Q: What does r²SCAN give for monoclinic Y2C3 (yttrium sesquicarbide) (space group C2/m)?
A: The unit cell volume (10 atoms) is 140.6 Å³.

Q: What does GGA-PBE give for rhombohedral ordered Sn0.125Ge0.625Si0.25 (space group R3m)?
A: The conventional cell volume (hexagonal axes) is 584.2 Å³, the number of atoms in the cell is 24 and the volume per atom is 24.34 Å³.

Task: estimate the HSE result for tetragonal TiIn3 (space group I4/mmm).
Answer: conventional cell volume 167.6 Å³, number of atoms in the cell 8 and volume per atom 20.94 Å³

Q: What does GGA-PBEsol give for tetragonal BaAgPO4 (space group I-4)?
A: The cell volume (Z = 2) is 258.4 Å³ and the volume per atom is 18.46 Å³.

Q: What does r²SCAN give for orthorhombic LaFeSb3 (space group Pbcm)?
A: The volume of the conventional unit cell is 511.0 Å³ and the number of formula units Z is 4.

Task: estimate the GGA-PBE result for monoclinic Cd2MnZnTe4 (space group Cm).
Answer: unit cell volume (16 atoms) 540.9 Å³

Task: estimate the r2SCAN+rVV10 result for orthorhombic BeNH (beryllium imide) (space group Pmn21).
Answer: conventional cell volume 49.02 Å³ and number of atoms in the cell 6

Task: estimate the r2SCAN+SOC result for tetragonal Sr3Zn (space group P4/mmm).
Answer: conventional cell volume 167.6 Å³ and number of formula units Z 1